Calculated properties

Crystal; Space group; Functional; Result
SrMg2Au4Al; R-3m; PBEsol; "unit-cell volume (hexagonal axes, Z = 3) 484.9 Å³; volume per atom 20.20 Å³"
Cu3BiO6; Cmmm; PBEsol; "unit-cell volume (20 atoms) 221.5 Å³; volume per atom 11.07 Å³"
LiGdUF8; I-4; r2SCAN+U; unit-cell volume (22 atoms) 310.9 Å³
Bi4S3Te3; R3m; PBE+D3(BJ); "unit-cell volume (hexagonal axes) 875.8 Å³; number of formula units Z 3; volume per atom 29.19 Å³"
Ba2TiSi2O8; P4bm; r²SCAN; "unit-cell volume 381.4 Å³; number of atoms in the cell 26"
CaGe(PO4)2; C2/c; r²SCAN; unit-cell volume (Z = 4) 553.9 Å³
monoclinic LaTaO4; -; r²SCAN; "unit-cell volume 327.8 Å³; number of atoms in the cell 24"
HoIr; Pm-3m; rev-vdW-DF2; "unit-cell volume (2 atoms) 38.76 Å³; volume per atom 19.38 Å³"
NiInBi; P63mc; AM05; "unit-cell volume 130.6 Å³; number of formula units Z 2"
K2GaScO4; P2/m; HSE06; unit-cell volume (Z = 1) 103.2 Å³
ScCu2AlO4; C2/m; SevenNet-0+D3(BJ) (machine-learned potential); "unit-cell volume 181.6 Å³; number of atoms in the cell 16"
CoFe; Cmm2; MEAM (force field); unit-cell volume (Z = 6) 136.8 Å³
La6Sn3N2; I4/mmm; MACE-MPA-0 (machine-learned potential); "unit-cell volume 651.3 Å³; number of atoms in the cell 22"
SnPtS4; C2/m; r2SCAN+D3(BJ); "unit-cell volume 253.3 Å³; number of atoms in the cell 12; volume per atom 21.11 Å³"
NaAgCl2; Pmmn; PET-MAD-S 1.6 (machine-learned potential); "unit-cell volume 174.9 Å³; number of formula units Z 2"
B35 FeGe; -; HISS; "unit-cell volume 94.89 Å³; number of atoms in the cell 6"
CuAu-ordered InGaP2; P-4m2; PBEsol; unit-cell volume (4 atoms) 90.38 Å³
KLiSe; P4/nmm; PET-OMAD-S (machine-learned potential); "unit-cell volume 142.6 Å³; number of atoms in the cell 6"
Rb2PdH4; I4/mmm; SevenNet-l3i5 (machine-learned potential); "unit-cell volume 309.3 Å³; number of formula units Z 2"
Zr4IrPd; P4/mcc; r²SCAN; "unit-cell volume (Z = 2) 242.6 Å³; volume per atom 20.22 Å³"
LiIn; Fd-3m; LDA; unit-cell volume (16 atoms) 296.6 Å³
NaCuS; P4/nmm; PBEsol; "unit-cell volume 98.31 Å³; number of formula units Z 2; volume per atom 16.39 Å³"
CaMnBeP2; P3m1; r²SCAN; "unit-cell volume 88.80 Å³; number of atoms in the cell 5"
FePtNi; Imm2; PBEsol; unit-cell volume (6 atoms) 74.46 Å³